First-principles data

monoclinic hafnium oxide (space group P2_1/c, No. 14), Ca_{Hf}-In_{Hf}; HSE06 (remark: the host may rearrange around Ca_Hf–In_Hf(-1); the host may rearrange around Ca_Hf(0)); complex binding energy (isolated defects minus complex) for (Ca_{Hf}-In_{Hf})[−] from Ca_{Hf}[0] + In_{Hf}[−] 0.57 eV
Si2N2O (space group Cmc21), P on Si's site next to interstitial H; HSE06 (remark: P_Si–H_i(+2) is lower with its parts further apart); complex binding energy (isolated defects minus complex) for Fermi level at the valence band maximum -0.97 eV
wurtzite gallium nitride, As_{N}-C_{Ga}; HSE06 (remark: As_N–C_Ga(+5) may not be converged; As_N–C_Ga can rearrange into a lower defect); complex binding energy (isolated defects minus complex) for Fermi level at the valence band maximum 2.16 eV
α-quartz silica, C_{O}-V_{O}; r2SCAN (remark: C_O–v_O(-1) has rearranged away from the named sites); complex binding energy (isolated defects minus complex) for (C_{O}-V_{O})[−] from C_{O}[−] + V_{O}[0] 1.74 eV
m-zirconia, Ca_{Zr}-Ca_{Zr}; r2SCAN (remark: the host may rearrange around Ca_Zr–Ca_Zr(0); the host may rearrange around Ca_Zr(0)); complex binding energy (isolated defects minus complex) for (Ca_{Zr}-Ca_{Zr})[0] from Ca_{Zr}[0] + Ca_{Zr}[0] 0.33 eV
β-silicon nitride, P_{Si}-H_{i}; PBE0 (remark: some electrons of P_Si–H_i(-4) may be the host's own; P_Si–H_i(-4) may not be converged; some electrons of P_Si(-3) may be the host's own); complex binding energy (isolated defects minus complex) for (P_{Si}-H_{i})[4−] from P_{Si}[3−] + H_{i}[−] 0.15 eV
diamond cubic silicon, B_{Si}-Zn_{Si}; HSE06; complex binding energy (isolated defects minus complex) for Fermi level at the valence band maximum 0.48 eV; complex binding energy (isolated defects minus complex) for Fermi level in the middle of the gap -0.01 eV; complex binding energy (isolated defects minus complex) for Fermi level at the conduction band minimum -0.77 eV; complex binding energy (isolated defects minus complex) for neutral defects 0.48 eV
theta-alumina, Mg_{Al}-V_{Al}; HSE06 (remark: Mg_Al–v_Al(+2) can rearrange into a lower defect; the host may rearrange around Mg_Al–v_Al(+2); Mg_Al–v_Al can rearrange into a lower defect; the host may rearrange around v_Al(+1)); complex binding energy (isolated defects minus complex) for (Mg_{Al}-V_{Al})[2+] from Mg_{Al}[+] + V_{Al}[+] 0.68 eV
zinc-blende indium phosphide (space group F-43m, No. 216), Be_{In}-S_{P}; HSE06; complex binding energy (isolated defects minus complex) for (Be_{In}-S_{P})[0] from Be_{In}[−] + S_{P}[+] 0.35 eV
zinc-blende gallium arsenide (space group F-43m, No. 216), O_{As}-Te_{As}; HSE06; complex binding energy (isolated defects minus complex) for Fermi level at the valence band maximum -0.14 eV
CuAu-I ordered InGaAs2 (space group P-4m2, No. 115), Si_{In}-V_{As}, long-range-ordered alloy; HSE06 (remark: the host may rearrange around Si_In–v_As(0)); complex binding energy (isolated defects minus complex) for Fermi level at the conduction band minimum -0.33 eV; complex binding energy (isolated defects minus complex) for neutral defects -0.33 eV
HZO (HfZrO4) (space group Pc, No. 7), F_{O}-W_{Hf}, long-range-ordered alloy; PBE0 (remark: some electrons of F_O–W_Hf(-2) may be the host's own; some electrons of W_Hf(-3) may be the host's own); complex binding energy (isolated defects minus complex) for (F_{O}-W_{Hf})[2−] from F_{O}[+] + W_{Hf}[3−] 0.72 eV
4H-silicon carbide, Ge_{Si}-P_{Si}; HSE06; complex binding energy (isolated defects minus complex) for Fermi level at the valence band maximum 0.03 eV; complex binding energy (isolated defects minus complex) for Fermi level in the middle of the gap 0.03 eV; complex binding energy (isolated defects minus complex) for Fermi level at the conduction band minimum 0.03 eV; complex binding energy (isolated defects minus complex) for neutral defects 0.03 eV
anatase (titanium dioxide), Al_{Ti}-Mg_{Ti}; r2SCAN (remark: the host may rearrange around Al_Ti–Mg_Ti(+1); a lower state of Al_Ti–Mg_Ti(+1) may be missing; the host may rearrange around Mg_Ti(+1)); complex binding energy (isolated defects minus complex) for (Al_{Ti}-Mg_{Ti})[+] from Al_{Ti}[0] + Mg_{Ti}[+] 0.76 eV